DFT-r2SCAN gives Re2C (P63/mmc) a lightness (L*) of 75, an a* value of 1, a CIELAB b* of -5 and a C*ab of 5.

DFT-r2SCAN predicts that monoclinic BaRh4S8 (C2/m, no. 12) has an electron effective mass me* at 8° from c of 0.61 m₀, an electron effective mass me* along the b direction of 1.0 m₀ and a me* at 8° from the (100) plane normal of 3.8 m₀.

MACE-MPA-0 (machine-learned potential) predicts that In3GaP2Sb2 (Cm) (at 3 GPa) (remark: without LO-TO splitting) has a maximum zone-center phonon frequency (no LO-TO splitting) of 330 cm^-1.

r2SCAN+rVV10 predicts that HfSb2O4S (P4/mmm) has an E_f of -2.01 eV atom⁻¹.

DD-RSH-CAM predicts that the vanadium self-interstitial in monoclinic V2WO8 (Cm, no. 8) has a (5+/4+) thermodynamic transition level above the valence band edge of 1.40 eV and a (5+/4+) thermodynamic transition level below the conduction band edge of 2.35 eV.

DFT-r2SCAN gives orthorhombic Ca2AcCuS4 (Cmcm, no. 63) an electron effective mass m* of 0.52 m₀.

DFT-r2SCAN predicts that tetragonal YPd14Sn (P4/mmm, no. 123) has a lightness (L*) of 81, an a* value of 2, a CIELAB b* of 3 and a C*ab of 4.

DFT-r2SCAN gives tetragonal Nb5Si3 (I4/mcm, no. 140) an ε2^inter(0.5 eV) of 77, an ε2^inter(0.75 eV) of 55, an ε2^inter(1 eV) of 45, an ε2^inter(1.25 eV) of 32, an ε2^inter(1.5 eV) of 30 and an ε2^inter(2 eV) of 24.

DFT-r2SCAN predicts that orthorhombic Cu2GaAl2 (Pmmn, no. 59) has a real relative permittivity (n² − k²) at 633 nm of 5.1 and an Im(ε) at 633 nm of 32.

DFT-PBEsol predicts that orthorhombic SnGeC (F222, no. 22) (remark: doubtful: the cell and its end members may not have kept one structure) has a ΔE_mix vs. I-4m2 Ge2C and I-4m2 Sn2C of 75.58 meV/atom.

DFT-PBEsol gives monoclinic AgAl4O7 (C2/m, no. 12) a magnetic moment of 0.00 Bohr magnetons per atom.

TASK gives rhombohedral Ba2MgB2O6 (R-3m, no. 166) a computed smallest direct gap of 6.731 eV.

r2SCAN+rVV10 predicts that monoclinic Ba3Sb2Se7 (C2/c, no. 15) has an elastic stiffness constant C44 of 13.8 GPa, an elastic stiffness constant C55 of 16.9 GPa, an elastic stiffness constant C66 of 11.1 GPa, an elastic stiffness constant C15 of 2.8 GPa, an elastic stiffness constant C25 of 0.1 GPa and an elastic stiffness constant C35 of 0.8 GPa.

r2SCAN with spin–orbit coupling predicts that electron carriers in rhombohedral TlDySe2 (R-3m, no. 166) has a thermopower S with 1e+18 carriers/cm³ at 900 K of -795 μV/K, a thermopower S with 1e+19 carriers/cm³ at 900 K of -599 μV/K, a thermopower S with 1e+20 carriers/cm³ at 900 K of -401 μV/K and a thermopower S with 1e+21 carriers/cm³ at 900 K of -209 μV/K.

DFT-PBEsol predicts that tetragonal Mn3Fe4 (I4/mmm, no. 139) has a magnetic moment of 1.57 Bohr magnetons per atom.

DFT-r2SCAN predicts that cubic NiZnAs (P-43m, no. 215) has a ρ of 7.66 g/cm^3, a formation energy with respect to competing phases of 16 meV/atom, an E_coh per atom of 3.25 eV atom⁻¹ and a DOS at EF of 0.40 per eV per atom.